First-principles data

Calculations on HfWN in No. 8 with DFT (PBEsol) yield a unit cell volume of 239.1 Å³, a number of formula units Z of 6 and a volume per atom of 13.28 Å³.
With DFT (PBEsol), we obtain for Ba₄Ti₃Se₁₀ in No. 139 a unit cell volume (Z = 2) of 887.1 Å³.
With r2SCAN+SOC, we obtain for γ-tungsten oxide (W₁₈O₄₉) a volume of the conventional unit cell (Z = 1) of 881.3 Å³.
With EAM (force field), we obtain for CoCuNi in P3m1 a unit-cell volume of 33.77 Å³, a number of atoms in the cell of 3 and a volume per atom of 11.26 Å³.
Calculations on Sn₃Si in No. 44 with DFT (LDA) yield a volume of the unit cell (16 atoms) of 482.5 Å³ and a volume per atom of 30.16 Å³.
With r2SCAN+rVV10, we obtain for InReS₃ in No. 2 a volume of the conventional unit cell (60 atoms) of 1311 Å³.
With PET-OMat-S (machine-learned potential), we obtain for CrMoN₂ in No. 164 a volume of the unit cell of 37.01 Å³, a number of atoms in the cell of 4 and a volume per atom of 9.252 Å³.
Calculations on SrNiCuZn in R3m with SCAN yield a cell volume V (hexagonal axes, Z = 3) of 234.9 Å³.
Calculations on CsRbLiRhBr₆ in No. 156 with PET-OMAD-S (machine-learned potential) yield a volume of the conventional unit cell of 300.3 Å³ and a number of atoms in the cell of 10.
Calculations on SrInB₂O₆ in No. 148 with OFR2 yield a cell volume (hexagonal axes, 30 atoms) of 373.9 Å³.
With DFT (PBEsol), we obtain for BaSnTi₂O₆ in No. 123 a cell volume (Z = 1) of 122.3 Å³.
Calculations on zincblende HgSe with r2SCAN+D3(BJ) yield a volume of the unit cell (8 atoms) of 233.6 Å³.
Calculations on Fe₆Ga in No. 166 with DFT (r2SCAN) yield a unit-cell volume (hexagonal axes) of 250.3 Å³ and a number of atoms in the cell of 21.
Calculations on Cd2HfZrO6 in I4/m with SevenNet-0 (machine-learned potential) yield a unit cell volume of 264.9 Å³, a number of formula units Z of 2 and a volume per atom of 13.25 Å³.
Calculations on LaZnIn2 in P4/mmm with DFT (PBEsol) yield a volume of the conventional unit cell of 97.39 Å³ and a number of atoms in the cell of 4.
With DFT (PBEsol), we obtain for MoAl₅ in No. 182 a cell volume V (Z = 2) of 182.0 Å³ and a volume per atom of 15.17 Å³.